First-principles data

PBEsol, harmonic run on ThIrP (I41md) finished: lowest optical phonon at Γ (negative if imaginary) by PBEsol = 48 cm⁻¹, highest phonon at Γ without the LO shift by PBEsol = 376 cm⁻¹, lowest phonon among the waves that double the cell (negative if imaginary) by PBEsol = -17 cm⁻¹, most imaginary phonon (negative, or 0 if there is none) by PBEsol = -17 cm⁻¹, top of the phonon spectrum by PBEsol = 388 cm⁻¹
PBEsol, harmonic run on YCuSi (P63/mmc) finished: lowest optical phonon at Γ (negative if imaginary) by PBEsol = 71 cm⁻¹, highest phonon at Γ without the LO shift by PBEsol = 338 cm⁻¹, lowest phonon among the waves that double the cell (negative if imaginary) by PBEsol = 62 cm⁻¹, most imaginary phonon (negative, or 0 if there is none) by PBEsol = 0 cm⁻¹, top of the phonon spectrum by PBEsol = 355 cm⁻¹, mean phonon frequency by PBEsol = 187 cm⁻¹